Calculated properties

hexagonal trichloroborane (space group P6_3/m) (1 GPa) was studied in HSE06+D3, where its ΔV/V0 equals -13.89 %.
triclinic Cu2AsO4 (space group P-1) was studied in HSE06, where its computed minimum direct band gap equals 1.31 eV.
Within r2SCAN, orthorhombic ZnCa2P2 (space group Cmc2_1) (300 K) is found to have a third- to second-order force ratio F3/F2 in percent at classical thermal displacements of 18, a percent of heat-carrying phonon scattering due to four-phonon processes of 6 and a percentage contribution of tunneling to thermal conductivity of 7.
Within r2SCAN, hexagonal Ru3V (space group P6_3/mmc) is found to have a net spin moment of 0.08 μB/atom.